We ran HSE06 hybrid DFT on EuSnF7 in P21 and found that its calculated band gap is 5.0 eV.